Simulation summary

| Crystal | Symmetry | System | Functional | Remark | Result |
|---|---|---|---|---|---|
| Cu2GeHgS2Te2 | Fmm2, No. 42 | - | DFT (r2SCAN) | - | computed fundamental gap including spin–orbit effects 0.00 eV |
| BP0.754As0.246 | F-43m | random alloy | hybrid DFT (HSE06) | - | computed fundamental gap including spin–orbit effects 1.88 eV; computed bandgap bowing coefficient b 0.11 eV |
| Ti4Ta2Nb5 | P-1 | - | DFT (r2SCAN) | - | computed fundamental gap including spin–orbit effects 0.00 eV |
| AlCa2GaIr2 | Ibam, No. 72 | - | DFT (r2SCAN) | - | computed fundamental gap including spin–orbit effects 0.00 eV |
| S2SbTi | R-3m, No. 166 | - | DFT (r2SCAN) | - | computed fundamental gap including spin–orbit effects 0.00 eV |
| Pd2Te | Pnma, No. 62 | - | DFT (r2SCAN) | - | computed fundamental gap including spin–orbit effects 0.00 eV |
| SrMgPt | P-62m | - | DFT (r2SCAN) | - | computed fundamental gap including spin–orbit effects 0.00 eV |
| YIr2In7 | I4/mmm | - | DFT (r2SCAN) | - | computed fundamental gap including spin–orbit effects 0.00 eV |
| Mg2Sb | P4/nmm | - | hybrid DFT (HSE06) | - | computed fundamental gap including spin–orbit effects 0.00 eV |
| CuDySn | P63/mmc, No. 194 | - | DFT (r2SCAN) | 4f levels left out | computed fundamental gap including spin–orbit effects 0.00 eV |
| AuMnPd3 | C2/c, No. 15 | - | DFT (r2SCAN) | - | computed fundamental gap including spin–orbit effects 0.00 eV |
| Ag2Br7Fr3 | I4/mmm, No. 139 | - | hybrid DFT (HSE06) | - | computed fundamental gap including spin–orbit effects 0.00 eV |
| Sc1.25Lu0.75O3 | Ia-3, No. 206 | randomly mixed alloy | hybrid DFT (HSE06) | - | computed fundamental gap including spin–orbit effects 5.63 eV |
| LuCmN2 | R-3m, No. 166 | - | DFT (r2SCAN) | - | computed fundamental gap including spin–orbit effects 0.00 eV |
| Ce3AmO8 | R-3m | - | DFT (r2SCAN) | - | computed fundamental gap including spin–orbit effects 0.00 eV |
| In2LaSb4Sr2 | C2/m, No. 12 | - | r2SCAN+rVV10 | - | computed fundamental gap including spin–orbit effects 0.00 eV |